[SevenNet-0 (machine-learned potential)] barium titanium oxide (Ba3TiO5) (#140): unit cell volume = 661.1 Å³, number of formula units Z = 4, volume per atom = 18.36 Å³
[DFT-r2SCAN] zinc titanium nitride (ZnTiN2) (#26): unit-cell volume = 95.44 Å³, number of formula units Z = 2
[DFT-r2SCAN] radium platinum hydride (Ra2PtH4) (#139): volume of the conventional unit cell = 266.7 Å³, number of atoms in the cell = 14, volume per atom = 19.05 Å³
[r2SCAN+rVV10] nickel titanium telluride (NiTi2Te5) (#11): unit-cell volume = 412.3 Å³, number of formula units Z = 2
[DFT (LDA)] hexagonal GeSb4Te7: unit cell volume (Z = 1) = 363.3 Å³
[DFT (LDA)] ScAlN2 (R-3m): cell volume V (hexagonal axes) = 114.5 Å³, number of formula units Z = 3, volume per atom = 9.543 Å³
[PBE+rVV10L] Li-Ag compound LiAg7 (#225): unit cell volume = 547.3 Å³, number of formula units Z = 4
[DFT-PBEsol] lanthanum nickel manganese silicide (La2Ni3MnSi4) (#115): unit cell volume = 159.0 Å³, number of atoms in the cell = 10